Computed values

Q: What does r²SCAN give for DyPdSb (P6$_3$mc) (temperature: 1410, phases: both)?
A: The AIMD heat of fusion evaluated at 1410 K is 86.1 kJ/mol, the crystal-to-liquid volume change at 1410 K from ab initio molecular dynamics is 7.1 %, the ρ$_{liq}$ (1410 K, AIMD) is 8.45 g/cc, the mean atomic diffusivity D in the liquid phase (AIMD, 1410 K) is 0.8 10⁻⁵ cm²/s, the electronic density of states at the Fermi level of the liquid at 1410 K from ab initio molecular dynamics is 0.39 per eV and atom and the AIMD crystal volume at 1410 K is 23.89 Å³/atom.